Q: What does r2SCAN give for tetragonal SrPdSn3 intermetallic in I4mm?
A: The DOS at EF is 0.36 per eV per atom.

Task: estimate the r2SCAN result for VCo4Ni2 in P1.
Answer: DOS at EF 0.84 per eV per atom

Q: What does r2SCAN give for monoclinic Mg8CuGa2 intermetallic in C2/m?
A: The DOS at EF is 0.32 per eV per atom.

Task: estimate the r2SCAN result for Ni6CuZn3 in P21/m.
Answer: DOS at EF 0.63 per eV per atom

Task: estimate the r2SCAN result for hexagonal Hf4SiC2Sb in P-6m2.
Answer: DOS at EF 0.43 per eV per atom

Task: estimate the r2SCAN result for orthorhombic CaMg2Au intermetallic in Cmcm.
Answer: DOS at EF 0.46 per eV per atom

Q: What does r2SCAN give for monoclinic platinum antimonide PtSb in P21/m?
A: The DOS at EF is 0.43 per eV per atom.

Task: estimate the r2SCAN result for La2MgNi4Si3 in P-4m2.
Answer: DOS at EF 0.54 per eV per atom

Q: What does r2SCAN give for ScZr3 in Pmmn?
A: The DOS at EF is 0.71 per eV per atom.

Task: estimate the r2SCAN result for monoclinic Ag5Ga2Al4 intermetallic in C2/m.
Answer: DOS at EF 0.30 per eV per atom

Q: What does r2SCAN give for orthorhombic Sc2Co3Ga5 intermetallic in Ibam?
A: The DOS at EF is 0.35 per eV per atom.

Q: What does r2SCAN give for orthorhombic Nb11W intermetallic in Immm?
A: The DOS at EF is 1.23 per eV per atom.

Task: estimate the r2SCAN result for cubic MoFe4Ru intermetallic in F-43m.
Answer: DOS at EF 1.11 per eV per atom

Q: What does r2SCAN give for cubic scandium zirconium nitride ScZr3N in Pm-3m?
A: The DOS at EF is 0.89 per eV per atom.

Task: estimate the r2SCAN result for monoclinic Mg4Pt2Ga3 intermetallic in C2/m.
Answer: DOS at EF 0.25 per eV per atom

Task: estimate the r2SCAN result for hexagonal Mg5Au intermetallic in P-62m.
Answer: DOS at EF 0.26 per eV per atom